Simulation summary

ZrNb$_2$MoS$_8$ [#156], Cr$_{Nb}$ defect (site 1 of 2), sublattice concentration 1/6 by r²SCAN+rVV10 → spin polarization near E$_F$ -45.83 %
Rh3Co4 [R-3m], (11-20) surface, 6.5 Å film by GAM (remark: doubtful) → spin polarization near E$_F$ -64.78 %
MnNi$_3$ [#194] by DFT-PBEsol → spin polarization near E$_F$ 9.40 %, Hill-averaged shear modulus G$_H$ 96.20 GPa, polycrystalline Young's modulus (Hill) 248.1 GPa, elastic tensor component C$_{11}$ 339.6 GPa, elastic tensor component C$_{12}$ 144.6 GPa, elastic tensor component C$_{13}$ 102.2 GPa
Mn$_6$NiBi$_2$ [#189], (10$\bar{1}$0) in-plane biaxial strain of -1% by DFT-PBEsol (remark: doubtful) → spin polarization near E$_F$ 20.73 %